[PBE] PbSnSe2 (R-3m): cell volume (hexagonal axes, 12 atoms) = 345.4 Å³
[PBE+D3(BJ)] AgP2BiSe6 (R-3): unit cell volume (hexagonal axes) = 1485 Å³, number of formula units Z = 6
[Stillinger-Weber (force field)] Hg4S3Te (Cm): unit cell volume = 431.9 Å³, number of atoms in the cell = 16, volume per atom = 27.00 Å³
[PET-MAD-S 1.6 (machine-learned potential)] Ga2AlN3 (P3m1): unit cell volume = 66.38 Å³, number of atoms in the cell = 6
[MACE-MPA-0 (machine-learned potential)] rhombohedral perovskite BiAlO3: cell volume (hexagonal axes, 30 atoms) = 348.5 Å³
[HSE06] CsTlWO4 (P-3m1): cell volume V (Z = 2) = 316.0 Å³
[r2SCAN] Ca3(AsO4)2 (tricalcium arsenate) (R-3m): volume of the unit cell (hexagonal axes) = 489.1 Å³, number of formula units Z = 3, volume per atom = 12.54 Å³
[N12] KInCl3 (R-3): volume of the conventional unit cell (hexagonal axes) = 946.8 Å³, number of atoms in the cell = 30
[r2SCAN] beta-thorium disilicide: volume of the unit cell (Z = 1) = 61.26 Å³
[r2SCAN] Ga4Al3N4As3 (R3m): cell volume (hexagonal axes) = 656.3 Å³, number of atoms in the cell = 42, volume per atom = 15.63 Å³
[MS1] HfTaNb (Imma): unit cell volume (12 atoms) = 233.1 Å³
[r²SCAN+rVV10] Ni2AuCuSn4 (P-3m1): volume of the unit cell (8 atoms) = 146.9 Å³, volume per atom = 18.36 Å³
[rev-vdW-DF2] Se (selenium) (C2/c): volume of the conventional unit cell = 1824 Å³, number of atoms in the cell = 64
[HSE06] Ta2Nb4C3 (P-3m1): unit cell volume = 124.6 Å³, number of formula units Z = 1, volume per atom = 13.85 Å³
[r2SCAN] W3GeSi5 (Cm): unit cell volume (18 atoms) = 246.6 Å³, volume per atom = 13.70 Å³
[PBEsol] Rb3NaAu2As2 (Pm): volume of the conventional unit cell (8 atoms) = 239.7 Å³
[PBEsol] Lu2NSeF (C2/m): unit cell volume = 340.2 Å³, number of atoms in the cell = 20
[optB88-vdW] Mg14ZnSb (P-6m2): unit cell volume = 354.1 Å³, number of formula units Z = 1
[PBEsol] CsH2As (Amm2): unit-cell volume (Z = 2) = 177.1 Å³
[r2SCAN] ThAuAl2 (Cmcm): unit-cell volume = 332.6 Å³, number of formula units Z = 4
[r2SCAN] Ti3Ni4As4 (Immm): unit cell volume = 304.3 Å³, number of atoms in the cell = 22
[rVV10] cinnabar (mercuric sulfide) (P3221): volume of the unit cell (6 atoms) = 151.7 Å³, volume per atom = 25.28 Å³
[SevenNet-0 (machine-learned potential)] NdScGe (I4/mmm): cell volume (12 atoms) = 299.8 Å³
[r2SCAN] Ag2CdGeO4 (I-4): cell volume V (Z = 2) = 240.6 Å³